Simulation summary

Tersoff (force field) run on ordered Ge0.75Si0.25 (P2_1/m), (001) biaxial strain, ε = -1% (remark: without LO-TO splitting) finished: maximum zone-center phonon frequency (no LO-TO splitting) = 505 cm-1
PET-MAD-S 1.6 (machine-learned potential) run on Hf5Zn2Al (I4/mmm) (remark: without LO-TO splitting) finished: maximum zone-center phonon frequency (no LO-TO splitting) = 255 cm-1
r2SCAN run on Hg4SSe2Te (R3m) (remark: without LO-TO splitting) finished: maximum zone-center phonon frequency (no LO-TO splitting) = 246 cm-1
r2SCAN run on TiRhMnSe4 (Cm) (remark: without LO-TO splitting) finished: maximum zone-center phonon frequency (no LO-TO splitting) = 319 cm-1
HSE12s+SOC run on PtNa2S2 (Immm) (remark: without LO-TO splitting) finished: maximum zone-center phonon frequency (no LO-TO splitting) = 362 cm-1
PBEsol run on AlAgTe2 (P4_2/m) (remark: without LO-TO splitting) finished: maximum zone-center phonon frequency (no LO-TO splitting) = 355 cm-1
AM05 run on TiGe (P6_3/mmc) (remark: without LO-TO splitting) finished: maximum zone-center phonon frequency (no LO-TO splitting) = 323 cm-1
PBEsol run on InCu4Ca (F-43m), uniaxial strain ε = -1.5% along [001] (remark: without LO-TO splitting) finished: maximum zone-center phonon frequency (no LO-TO splitting) = 264 cm-1